Simulation summary

Q: What does r²SCAN+rVV10 give for Cs2RbSrBr5 [Immm]?
A: The average volume per atom is 45 Å3/atom.

Q: What does r²SCAN+rVV10 give for rhombohedral NaLi$_{2}$NpBr$_{6}$ [R3, No. 146]?
A: The average volume per atom is 28 Å3/atom.